Calculated properties

Within r²SCAN, B₄IrLa₂Ru₄ (Fmmm, #69) is found to have a shortest Ru–B bond length of 2.13 Å, a shortest Ir–B bond length of 2.23 Å and a shortest La–Ru bond length of 3.09 Å. Cl₆Cu₂Fr₃ (I4/mmm, #139) was studied in HSE, where its magnitude of the largest Cu magnetic moment within atomic spheres equals 0.33 Bohr magnetons. C₃InTa₄ (P6₃/mmc, #194) was studied in r²SCAN, where its incompressibility equals 240 GPa. Within HSE, spinel N₄Sn₃ is found to have a theoretical E_g^dir of 1.64 eV. Experiment gives N4Sn3 (Fd-3m) a band gap of 1.55 eV (γ, spinel). La2W2O9 (P21/c) was studied in r²SCAN, where its shear modulus equals 50 GPa and its elastic modulus equals 133 GPa. Within HSE, C9H4FeN2O4 (P21/c) is found to have a theoretical E_g (1L) of 3.14 eV. C₁₈H₁₄Cl₂N₂Pd (C2/c, #15) was studied in r2SCAN+rVV10 shifted to the HSE06 gap, where its n(589 nm) at 18° from c equals 1.77, its refractive index for 589 nm light polarised parallel to the b-axis equals 2.05 and its index of refraction at 45° to the a-axis for a wavelength of 589 nm equals 2.11. Within r²SCAN, Mg2IrAu (P4/mmm) is found to have a DOS at E_F of 0.31 per eV per atom.